First-principles data

Calculations on La3TaO7 (Cmmm) with HSE06 hybrid DFT yield a high-frequency dielectric constant ε_∞ of 4.13, a refractive index of 2.03, a Δn of 0.046, an optical reflectivity at photon energies below E_g of 0.116 and an electronic polarizability volume of 20.6 Å³ per formula unit.

Calculations on Mg incorporated on the In sublattice (Mg(In)) in ZnInGeAs3 (Cm) with r2SCAN+rVV10 with HSE06 band edges yield an acceptor ionization energy (0/-) of 0.05 eV and a charge-state transition level (0/-) under the CBM of 0.26 eV.

Calculations on the tantalum nickel arsenide Ta5Ni4As4 (I4/m) with r2SCAN meta-GGA yield a shear modulus of 89.4 GPa, a Young's modulus E of 235 GPa, a Poisson coefficient of 0.32, a crystallographic density D_x of 12.8 g/cm3, a K of 212 GPa and a universal elastic anisotropy (A_U) of 0.10.

With r2SCAN meta-GGA, we obtain for C substituting for O in Mg2SiO4 (Fd-3m) (1 in 32) a net spin magnetisation per cell of 2 μ_B and a maximum atom-resolved spin moment of 1.031 μ_B.

With HSE06 + SOC, we obtain for hole-type charge carriers in Ge2OF2 (C2/m) a Seebeck coefficient (1e+18 cm⁻³ doping, 300 K) of 630 μV/K, a Seebeck coefficient (1e+19 cm⁻³ doping, 300 K) of 432 μV/K, a Seebeck coefficient (1e+20 cm⁻³ doping, 300 K) of 243 μV/K and a Seebeck coefficient (1e+21 cm⁻³ doping, 300 K) of 92 μV/K.

Calculations on Pm-3m RuAl(110) on R3c Ag3AsSe3(11-20) with r2SCAN+rVV10 with HSE06 band edges (remark: this method failed a lab check: a barrier's change between two metals on one substrate) yield an electron Schottky barrier of 0.980 eV and a hole Schottky barrier of 0.367 eV.

Calculations on Sr2Au5Al (I4mm) with r2SCAN meta-GGA yield a plasma frequency of 4.86 eV, an rms Fermi velocity ⟨v_F²⟩^(1/2) of 7.51 ×10⁵ m/s, a product of resistivity and mean free path of 17.0 ×10⁻¹⁶ Ω m², a smallest principal plasma frequency of 3.34 eV, an ω_p,max of 5.46 eV and a resistivity × MFP along the best axis of 14.0 ×10⁻¹⁶ Ω m².

Calculations on C incorporated on the O sublattice (C(O)) in beta-AgAlO2 (crystallographic site 4a located at 0.12, 0.17, 0.44) with r2SCAN with HSE06 band edges yield an acceptor ionization energy (0/-) of 2.18 eV and a charge-state transition level (0/-) under the CBM of 0.21 eV.

With r2SCAN+rVV10, we obtain for C-terminated ζ-Fe2N-structured W2C (110) covered by CuAu (101) a work of interfacial separation per unit area of 2.48 J/m^2, a W_ad (capped at 2γ_metal) of 2.48 J/m^2, a contact angle θ of 40.4 degrees and an interfacial spacing d of 1.85 angstrom.

With r2SCAN and r2SCAN+rVV10, we obtain for beta-AgI a largest linear electro-optic coefficient of 4.05 pm/V, a (n³r)_max of 41.5 pm/V and a maximum electro-optic figure of merit n³r/ε (ε along the field) of 6.55 pm/V.

Calculations on the calcium scandium telluride CaSc2Te4 (P2/m) with r2SCAN+rVV10 yield a compression modulus of 40 GPa.

With r2SCAN meta-GGA, we obtain for the barium strontium fluoride Ba2SrF6 (Immm) (temperature: 300 K) a lattice contribution to the thermal conductivity of 4.8 W m⁻¹ K⁻¹, a lattice thermal conductivity κ_l in the absence of isotopic disorder of 4.8 W m⁻¹ K⁻¹, a lattice thermal conductivity at a crystallite size of 100 nm of 3.2 W m⁻¹ K⁻¹, a phonon thermal diffusivity of 2.3 mm²/s, a heat capacity at constant volume (C_v) of 2.06 MJ/(m³ K) and a C_v-weighted anharmonic phonon linewidth as % of frequency of 3.1.

Calculations on the cesium magnesium lead telluride Cs2MgPbTe4 (I-42m) with LDA+SOC yield a lowest q = 0 optical phonon frequency ν_opt (minus sign if imaginary) of 31.20 cm^-1.

Calculations on Sb on Cu's site in chalcostibite CuSbS2 (Pnma) with r2SCAN+rVV10 with HSE06 band edges (remark: further charges may be stable) yield a charge-state transition level (2+/0) referenced to the VBM of 1.02 eV and a charge-state transition level (2+/0) under the CBM of 0.60 eV.

With rMS-RPBEl, we obtain for TiNi2B2 (I4/mmm) a ΔE_f of -0.61 eV atom⁻¹.

With r2SCAN meta-GGA, we obtain for La0.7Sc0.3O1.5 on InGaAs2 (remark: a learned potential made the glass; this method failed its lab check) a dielectric layer mass density of 5.447 g/cm3 and an optical permittivity of the dielectric of 4.137.

Calculations on H at an interstitial site (H(i)) in magnesium zinc nitride Mg2ZnN2 (I4/mmm) (growth conditions giving the lowest defect formation energy) with r2SCAN with HSE06 band edges yield a formation energy (charge +1, Fermi level at VBM) of -0.11 eV and a formation energy (charge -1, Fermi level at VBM) of 1.91 eV.

With r2SCAN+U and HSE06, we obtain for Ti2VO4 (Fdd2) a longitudinal e_max of 0.48 C/m², a maximum longitudinal piezoelectric strain constant of 1.1 pC/N, a maximum shear piezoelectric charge constant of 1.0 pC/N, a magnitude of the hydrostatic piezoelectric strain constant of 1.5 pC/N, a maximum g_33 over all directions of 7.3 mV m/N and a largest electromechanical coupling k_t² of 0.4 %.

Calculations on Ni3Au4 intermetallic (I4/mmm) with OFR2 yield a N(E) within ~0.2 eV of E_F of 0.856 states/eV per atom, a spin polarization around the Fermi energy of -36.58 % and a maximum atom-resolved spin moment of 0.555 μ_B.

With DFT-LDA, we obtain for TiAgZn2 (Fm-3m) a lowest q = 0 optical phonon frequency ν_opt (minus sign if imaginary) of 165.2 cm^-1.

With r2SCAN meta-GGA, we obtain for V2CrSi (Ama2) a perceptual lightness L* of 83, a CIE a* of 0.00, a CIELAB b* of 0.00 and a chroma (C*_ab) of 0.00.

Calculations on amorphous 68Nb2O5-32Al2O3 (mol%) with r2SCAN meta-GGA (remark: a learned potential made the glass) yield a static k value of 16.241.

Calculations on K2GeCl6 (I4/m) with DFT (PBEsol) yield a lowest q = 0 optical phonon frequency ν_opt (minus sign if imaginary) of 25.54 cm^-1, a direction-averaged optical dielectric constant of 3.056 and an orientationally averaged refractive index in the long-wavelength limit of 1.748.

Calculations on C15H14BrNO (P-1) with r2SCAN+rVV10 yield an energy above hull (E_hull) of 234 meV atom⁻¹, an E_coh of 4.98 eV atom⁻¹ and a crystallographic density D_x of 1.65 g/cm3.

Calculations on Sr incorporated on the La sublattice (Sr(La)) in lanthanum platinum boride LaPt2B (P3212) (substituted fraction x = 1/9) with TM yield a N(E) within ~0.4 eV of E_F of 0.305 states/eV per atom.

With r2SCAN meta-GGA, we obtain for BaAg4Al4 intermetallic (P42/nmc) a plasma frequency of 4.17 eV, an rms Fermi velocity ⟨v_F²⟩^(1/2) of 5.76 ×10⁵ m/s, a product of resistivity and mean free path of 17.8 ×10⁻¹⁶ Ω m², a smallest principal plasma frequency of 3.10 eV, an ω_p,max of 4.61 eV and a resistivity × MFP along the best axis of 14.7 ×10⁻¹⁶ Ω m².

With GW (G0W0 from r2SCAN), we obtain for the calcium zinc manganese oxide Ca3ZnMnO6 (R-3c) a theoretical minimum vertical gap between the valence and conduction bands of 4.74 eV, a theoretical E_g^SOC of 4.62 eV, a QP weight at the VBM of 0.73 and a quasi-particle pole strength at the conduction band bottom of 0.72.

Calculations on the potassium chromium tungsten oxide KCrW2O8 (P-3m1) with r2SCAN+U yield a Cr NQCC (absolute value) of 1.00 MHz, a highest pure quadrupole resonance frequency of chromium of 0.504 MHz, an electric field gradient V_zz at W of 3.02 ×10²¹ V/m² and a quadrupole asymmetry parameter for tungsten of 0.03.

Calculations on the tantalum niobium tin selenide Ta2NbSn3Se6 (P-62m) with DFT (PBEsol) yield a N(E) within ~0.4 eV of E_F of 0.415 states/eV per atom and a frequency of the highest optical mode at Γ in the computed cell of 306.1 cm^-1.

Calculations on the sodium uranium oxide Na2UO4 (P2/m) with HSE06 hybrid DFT yield a theoretical energy gap of 3.23 eV.

With HSE06 hybrid DFT, we obtain for the rubidium silver fluoride Rb3Ag2F9 (P-3m1) a theoretical energy gap of 2.84 eV.

Calculations on C14H18CdO12S2 (P-1) with r2SCAN+rVV10 yield an energy above hull (E_hull) of 162 meV atom⁻¹, an E_coh of 4.69 eV atom⁻¹ and a crystallographic density D_x of 2.11 g/cm3.